{"compound": "NiIrPt2", "space_group": "Cmmm", "method": "r2SCAN meta-GGA", "energy above the hull (EAH) [meV per atom]": 46, "cohesive energy [eV atom⁻¹]": 5.83, "DOS at EF [per eV per atom]": 0.75, "γ_band [mJ/(mol K²)]": 7.04, "crystallographic density Dx [g/cm^3]": 18.89, "formation energy with SOC [eV atom⁻¹]": -0.045}
{"compound": "Pd2GeSb", "space_group": "P21/c", "method": "r2SCAN meta-GGA", "energy above the hull (EAH) [meV per atom]": 46, "cohesive energy [eV atom⁻¹]": 4.04, "DOS at EF [per eV per atom]": 0.37, "γ_band [mJ/(mol K²)]": 3.48, "crystallographic density Dx [g/cm^3]": 9.16, "formation energy with SOC [eV atom⁻¹]": -0.378}
{"compound": "tetragonal La3Sc", "space_group": "I4/mmm", "method": "r2SCAN meta-GGA", "energy above the hull (EAH) [meV per atom]": 52, "cohesive energy [eV atom⁻¹]": 3.90, "DOS at EF [per eV per atom]": 1.30, "γ_band [mJ/(mol K²)]": 12.28, "crystallographic density Dx [g/cm^3]": 5.72}
{"compound": "Sc2Cd2C", "space_group": "R-3m", "method": "r2SCAN meta-GGA", "energy above the hull (EAH) [meV per atom]": 5, "cohesive energy [eV atom⁻¹]": 3.99, "DOS at EF [per eV per atom]": 0.53, "γ_band [mJ/(mol K²)]": 6.20, "crystallographic density Dx [g/cm^3]": 5.72}
{"compound": "Fe2Ir", "space_group": "C2/m", "method": "r2SCAN meta-GGA", "energy above the hull (EAH) [meV per atom]": 81, "cohesive energy [eV atom⁻¹]": 5.58, "DOS at EF [per eV per atom]": 0.70, "γ_band [mJ/(mol K²)]": 4.92, "crystallographic density Dx [g/cm^3]": 13.07, "formation energy with SOC [eV atom⁻¹]": -0.098}
{"compound": "Mg3Ni2Pd", "space_group": "P4/mmm", "method": "r2SCAN meta-GGA", "energy above the hull (EAH) [meV per atom]": 54, "cohesive energy [eV atom⁻¹]": 3.38, "DOS at EF [per eV per atom]": 0.31, "γ_band [mJ/(mol K²)]": 4.44, "crystallographic density Dx [g/cm^3]": 5.70}
{"compound": "orthorhombic Mg14FeGa", "space_group": "Amm2", "method": "r2SCAN meta-GGA", "energy above the hull (EAH) [meV per atom]": 88, "cohesive energy [eV atom⁻¹]": 1.91, "DOS at EF [per eV per atom]": 0.39, "γ_band [mJ/(mol K²)]": 14.7, "crystallographic density Dx [g/cm^3]": 2.29}
{"compound": "triclinic Hf3V4Fe2", "space_group": "P-1", "method": "r2SCAN meta-GGA", "energy above the hull (EAH) [meV per atom]": 0.0, "cohesive energy [eV atom⁻¹]": 5.36, "DOS at EF [per eV per atom]": 0.68, "γ_band [mJ/(mol K²)]": 14.31, "crystallographic density Dx [g/cm^3]": 10.12, "formation energy with SOC [eV atom⁻¹]": -0.127}
{"compound": "orthorhombic La4PdGe", "space_group": "Pmmn", "method": "r2SCAN meta-GGA", "energy above the hull (EAH) [meV per atom]": 104, "cohesive energy [eV atom⁻¹]": 4.52, "DOS at EF [per eV per atom]": 0.95, "γ_band [mJ/(mol K²)]": 13.44, "crystallographic density Dx [g/cm^3]": 7.23}
{"compound": "Pd4Pt5", "space_group": "Immm", "method": "r2SCAN meta-GGA", "energy above the hull (EAH) [meV per atom]": 12, "cohesive energy [eV atom⁻¹]": 5.00, "DOS at EF [per eV per atom]": 1.86, "γ_band [mJ/(mol K²)]": 39.42, "crystallographic density Dx [g/cm^3]": 17.12, "formation energy with SOC [eV atom⁻¹]": -0.030}
{"compound": "Co2NiPdN", "space_group": "P4/mmm", "method": "r2SCAN meta-GGA", "energy above the hull (EAH) [meV per atom]": 14, "cohesive energy [eV atom⁻¹]": 4.61, "DOS at EF [per eV per atom]": 0.68, "γ_band [mJ/(mol K²)]": 8.05, "crystallographic density Dx [g/cm^3]": 9.08}
{"compound": "tetragonal GdMo2Al4", "space_group": "I4/mmm", "method": "r2SCAN meta-GGA", "energy above the hull (EAH) [meV per atom]": 27, "cohesive energy [eV atom⁻¹]": 4.63, "DOS at EF [per eV per atom]": 0.49, "γ_band [mJ/(mol K²)]": 8.05, "crystallographic density Dx [g/cm^3]": 6.26}
{"compound": "hexagonal Ni2InSi", "space_group": "P63/mmc", "method": "r2SCAN meta-GGA", "energy above the hull (EAH) [meV per atom]": 53, "cohesive energy [eV atom⁻¹]": 4.44, "DOS at EF [per eV per atom]": 0.26, "γ_band [mJ/(mol K²)]": 2.48, "crystallographic density Dx [g/cm^3]": 7.87}
{"compound": "monoclinic Ag2Au4Zn5", "space_group": "P2/m", "method": "r2SCAN meta-GGA", "energy above the hull (EAH) [meV per atom]": 56, "cohesive energy [eV atom⁻¹]": 2.57, "DOS at EF [per eV per atom]": 0.24, "γ_band [mJ/(mol K²)]": 6.3, "crystallographic density Dx [g/cm^3]": 12.22, "formation energy with SOC [eV atom⁻¹]": -0.139}
{"compound": "tetragonal Ni2IrInB", "space_group": "P4/mmm", "method": "r2SCAN meta-GGA", "energy above the hull (EAH) [meV per atom]": 64, "cohesive energy [eV atom⁻¹]": 5.22, "DOS at EF [per eV per atom]": 0.43, "γ_band [mJ/(mol K²)]": 5.05, "crystallographic density Dx [g/cm^3]": 11.44, "formation energy with SOC [eV atom⁻¹]": -0.207}
{"compound": "Ag5Au4Al2", "space_group": "P2/m", "method": "r2SCAN meta-GGA", "energy above the hull (EAH) [meV per atom]": 42, "cohesive energy [eV atom⁻¹]": 3.35, "DOS at EF [per eV per atom]": 0.25, "γ_band [mJ/(mol K²)]": 6.6, "crystallographic density Dx [g/cm^3]": 12.04, "formation energy with SOC [eV atom⁻¹]": -0.159}
{"compound": "rhombohedral Au5Sn", "space_group": "R32", "experimental value": "density = 16300 kg/m³ (ζ'), formation enthalpy = -34.8 kJ/mol (ζ′, hcp)", "method": "r2SCAN meta-GGA", "energy above the hull (EAH) [meV per atom]": 35, "cohesive energy [eV atom⁻¹]": 3.40, "DOS at EF [per eV per atom]": 0.28, "γ_band [mJ/(mol K²)]": 3.90, "crystallographic density Dx [g/cm^3]": 16.6, "formation energy with SOC [eV atom⁻¹]": -0.001}
{"compound": "tetragonal LaYSc2Co", "space_group": "P4/mmm", "method": "r2SCAN meta-GGA", "energy above the hull (EAH) [meV per atom]": 106, "cohesive energy [eV atom⁻¹]": 4.18, "DOS at EF [per eV per atom]": 1.10, "γ_band [mJ/(mol K²)]": 12.90, "crystallographic density Dx [g/cm^3]": 4.71}
{"compound": "tetragonal Hf2TiNi2", "space_group": "P4/mbm", "method": "r2SCAN meta-GGA", "energy above the hull (EAH) [meV per atom]": 73, "cohesive energy [eV atom⁻¹]": 5.67, "DOS at EF [per eV per atom]": 0.97, "γ_band [mJ/(mol K²)]": 11.50, "crystallographic density Dx [g/cm^3]": 10.64, "formation energy with SOC [eV atom⁻¹]": -0.335}
{"compound": "monoclinic Y2Co2Al", "space_group": "C2/c", "method": "r2SCAN meta-GGA", "energy above the hull (EAH) [meV per atom]": 16, "cohesive energy [eV atom⁻¹]": 4.52, "DOS at EF [per eV per atom]": 0.71, "γ_band [mJ/(mol K²)]": 8.30, "crystallographic density Dx [g/cm^3]": 5.71}
{"compound": "cubic HfZrMnFe", "space_group": "F-43m", "method": "r2SCAN meta-GGA", "energy above the hull (EAH) [meV per atom]": 140, "cohesive energy [eV atom⁻¹]": 5.02, "DOS at EF [per eV per atom]": 1.05, "γ_band [mJ/(mol K²)]": 9.92, "crystallographic density Dx [g/cm^3]": 9.01, "formation energy with SOC [eV atom⁻¹]": -0.036}
{"compound": "monoclinic Pt2Ag3", "space_group": "Pm", "method": "r2SCAN meta-GGA", "energy above the hull (EAH) [meV per atom]": 39, "cohesive energy [eV atom⁻¹]": 4.02, "DOS at EF [per eV per atom]": 0.44, "γ_band [mJ/(mol K²)]": 5.20, "crystallographic density Dx [g/cm^3]": 14.54, "formation energy with SOC [eV atom⁻¹]": -0.015}
{"compound": "monoclinic Co3In2Ge2", "space_group": "C2/m", "method": "r2SCAN meta-GGA", "energy above the hull (EAH) [meV per atom]": 140, "cohesive energy [eV atom⁻¹]": 3.74, "DOS at EF [per eV per atom]": 0.42, "γ_band [mJ/(mol K²)]": 7.00, "crystallographic density Dx [g/cm^3]": 8.22}
{"compound": "monoclinic H5Se", "space_group": "Cm", "method": "r²SCAN+rVV10", "energy above the hull (EAH) [meV per atom]": 63, "cohesive energy [eV atom⁻¹]": 2.34, "DOS at EF [per eV per atom]": 0.07, "γ_band [mJ/(mol K²)]": 1.02, "crystallographic density Dx [g/cm^3]": 1.87}